Simulation summary

Calculations on AlCs2H5 (P4/mmm) with DFT (r2SCAN) yield a conventional cell volume (8 atoms) of 159.2 Å³ and a volume per atom of 19.90 Å³. With r²SCAN+U, we obtain for FeLa2NaO6 (P21/c) a conventional cell volume (20 atoms) of 250.4 Å³ and a volume per atom of 12.52 Å³. With PET-OMat-S (machine-learned potential), we obtain for Ir2B3C (Pmn21) a unit-cell volume (12 atoms) of 126.0 Å³. With DFT (r2SCAN), we obtain for NNiSbSr2 (P4/mmm) a unit cell volume (5 atoms) of 114.5 Å³. With PET-OMAD-S+D3(BJ) (machine-learned potential), we obtain for scandium aluminate (R32) a cell volume V (hexagonal axes, Z = 6) of 296.2 Å³. With r²SCAN+rVV10, we obtain for AlCuRu (Cmcm) a unit cell volume of 155.4 Å³ and a number of atoms in the cell of 12. Calculations on AsCrNb10Te15V (Pm) with DFT (r2SCAN) yield a unit cell volume (28 atoms) of 727.4 Å³. Calculations on Hf2ZrS3Se3 (P31m) with rVV10 yield a unit cell volume of 219.0 Å³ and a number of formula units Z of 1. With r²SCAN+rVV10, we obtain for Cu2Ga2Se5Ta (R-3m) a unit-cell volume (hexagonal axes, Z = 3) of 581.1 Å³. With r²SCAN+rVV10, we obtain for C15H7NO3 (P21) a conventional cell volume of 495.0 Å³, a number of atoms in the cell of 52 and a volume per atom of 9.520 Å³. With SevenNet-0 (machine-learned potential), we obtain for Pd2Pt3 (I4/mmm) a cell volume of 156.9 Å³, a number of formula units Z of 2 and a volume per atom of 15.69 Å³. With DFT (r2SCAN), we obtain for As2O2Se3Sr2 (C2/m) a unit cell volume (Z = 2) of 401.1 Å³.